At the r2SCAN level, Ce2AgO2S2 [P-3m1, trigonal] shows a reflectance at a wavelength of 450 nm of 28 %, a reflectance at a wavelength of 550 nm of 29 %, a reflectance at a wavelength of 633 nm of 23 % and a reflectance at a wavelength of 650 nm of 23 %. At the r2SCAN level, scandium nickel boride (Sc2Ni6B) [R-3m, rhombohedral] shows a reflectance at a wavelength of 450 nm of 51 %, a reflectance at a wavelength of 550 nm of 57 %, a reflectance at a wavelength of 633 nm of 61 % and a reflectance at a wavelength of 650 nm of 62 %.